DFT-r2SCAN predicts that Zn3FeCr8Se16 [R3m] has a number of 3d electrons per zinc atom in filled states of 10, a zinc 3d band centre (filled states only, valence band top at zero) of -7.44 eV, a number of 3d electrons per iron atom in filled states of 6.4, an iron 3d band centre (filled states only, valence band top at zero) of -3.22 eV, a number of 3d electrons per chromium atom in filled states of 4.7 and a chromium 3d band centre (filled states only, valence band top at zero) of -2.60 eV.
DFT-r2SCAN predicts that TlCoNbSe3 [P2_1/m] has a calculated band gap E_g of 0.12 eV.
DFT-r2SCAN gives SmNi2P2 [I4/mmm] a plasma frequency of 4.36 eV, a root-mean-square Fermi velocity of 5.58 ×10⁵ m/s, a λ × ρ_0 of 14.7 ×10⁻¹⁶ Ω m², a minimum plasma energy ħω_p of 4.14 eV, a max. plasma freq. of 4.77 eV and a ρλ along the most favorable axis of 12.1 ×10⁻¹⁶ Ω m².
DFT-r2SCAN gives Sr2Rh4CuSn3 [P-4m2] an average QTAIM atomic volume of Sr of 18.5 Å³, an average QTAIM atomic volume of Rh of 23.2 Å³, an average QTAIM atomic volume of Cu of 16.0 Å³ and an average QTAIM atomic volume of Sn of 21.9 Å³.
DFT-HSE06 gives a S-site vacancy in Ba2GeS4 [Pnma] (remark: further charges may be stable; The perfect crystal gains by a distortion that a defect or a carrier set off in another calculation, so it is probably unstable at 0 K, and these numbers are for the undistorted form; From another starting structure this defect rearranged the whole cell, so a lower form exists, its energies are upper limits, and its levels may be wrong) a charge-state transition level (+/2+) referenced to the VBM of 1.30 eV, a charge-state transition level (+/2+) under the CBM of 2.06 eV, a charge-state transition level (0/+) referenced to the VBM of 1.34 eV and a charge-state transition level (0/+) under the CBM of 2.03 eV.
r²SCAN+rVV10 predicts that K3As2Br9 [P6_3/m] has a distance between the nearest arsenic and bromine atoms of 2.49 Å and a distance between the nearest potassium and bromine atoms of 3.29 Å.
r²SCAN+U+rVV10 gives NiCoCl4 [P2/m] an average QTAIM atomic volume of Ni of 10.0 Å³, an average QTAIM atomic volume of Co of 10.3 Å³ and an average QTAIM atomic volume of Cl of 25.6 Å³.
DFT-r2SCAN gives Ti2Mn3Co [R-3m] an interband ε_2 at 3 eV of 15 and an interband ε_2 at 5 eV of 9.0.